First-principles data

[r2SCAN meta-GGA] U3ZrSb5 (space group P63/mcm): total magnetic moment per formula unit = 8.0 μB
[r2SCAN meta-GGA] U2SbN2 (space group P-3m1) (remark: another spin order may be lower): magnetic moment = 3.21 μB per formula unit
[r2SCAN meta-GGA] monoclinic Al2 Cu2 S1 Se3 (space group C2): magnetic moment = 0.00 μB/formula unit
[HSE06 hybrid DFT] triclinic Y4Zr3O12 (yttrium zirconium oxide) (space group P-1): net moment = 0.00 μB/formula unit
[r2SCAN meta-GGA] monoclinic Cl1 F2 N1 O1 (space group Pm): net moment = 0.00 μB per formula unit
[r2SCAN+rVV10] monoclinic Ca6 P1 S1 Sb2 (space group P2_1/c): magnetic moment per formula unit = 1.0 μB
[r2SCAN+rVV10] triclinic CuC4H4O4·H2O (space group P-1): total magnetic moment = 0.00 μB per formula unit
[r2SCAN+rVV10] K8SnBi4 (space group Fd-3m): total magnetic moment = 0.00 μB per formula unit
[r2SCAN meta-GGA] tetragonal Th5In3 intermetallic (space group I4/mcm): net moment = 2.75 μB per formula unit
[r2SCAN meta-GGA] monoclinic Bi1 C3 Ti4 (space group C2/m): net moment = 0.00 μB/formula unit
[vdW-DF-cx] tetragonal VRuMn2 intermetallic (space group P4/mmm) (remark: not the ground state): magnetic moment = 2.67 μB/formula unit
[r2SCAN+U] monoclinic FeSn2F6 (iron tin fluoride) (space group P2_1/c): net magnetic moment = 0.00 μB per formula unit